## Ho3AlC [Pm-3m]
DFT (r2SCAN) results
remark: metallic, and in good metals electrons carry most of the heat
ratio of bulk modulus to shear modulus: 1.21
longitudinal wave velocity: 4.84 km s⁻¹
transverse acoustic velocity: 3.04 km s⁻¹
average sound speed v_avg: 3.35 km s⁻¹
Debye temp.: 352 K
κ_min: 0.76 W/m·K

## NaH3Se2O6 [P21/c]
r2SCAN+D4 results
mean atomic volume: 11.6 Å3/atom

## triclinic Br4I2U [P-1, No. 2]
r2SCAN+rVV10 shifted to the HSE06 gap results
principal refractive index at 589 nm (66° from b): 2.64
principal refractive index at 589 nm (31° from b): 2.72
n at 589 nm along the indicatrix axis 23° from the crystallographic c axis: 3.95

## C8H14Cl4CuN4S2 [P-1]
hybrid DFT (HSE06) results
calculated Eg: 1.95 eV

## tetragonal FePd3 [I4/mmm, No. 139]
DFT (r2SCAN) results
interband ε2 averaged over 800–2500 nm: 45

## trigonal GeInO3 [P-31m, No. 162]
hybrid DFT (HSE06) results
calculated Eg: 3.32 eV

## Cu2O [Pn-3m], +3% biaxial strain in the (111) plane, other dimensions held
RS-DDH results
calculated Eg: 1.49 eV
measured: unstrained Cu2O (Pn-3m): band gap 2.1 eV (direct)

## orthorhombic Ba3BrGaS4 (011) [Pnma, No. 62], Br-terminated, with Ba beneath
r2SCAN+rVV10 results
vertical relaxation of surface bromine (negative towards the centre of the slab): 0.10 Å

## orthorhombic B5N4P [Imm2, No. 44]
GFN1-xTB (tight binding) results
mean atomic volume: 7.0 Å3/atom

## monoclinic P3Sr [C2/m, No. 12]
N12-SX results
calculated Eg: 0.40 eV

## orthorhombic AgAl4IrY2 [Amm2, No. 38]
DFT (r2SCAN) results
reflectivity for light of wavelength 450 nm: 47 %
reflectivity for light of wavelength 550 nm: 52 %
reflectivity for light of wavelength 633 nm: 58 %
reflectivity for light of wavelength 650 nm: 58 %

## bradleyite (CMgNa3O7P)
DFT (r2SCAN) results
C 2p orbital occupancy per atom: 1.4
occupied C 2p band centre relative to the VBM: -5.73 eV
P 3p orbital occupancy per atom: 1.1
occupied P 3p band centre relative to the VBM: -4.69 eV
O 2p orbital occupancy per atom: 5.1
occupied O 2p band centre relative to the VBM: -2.57 eV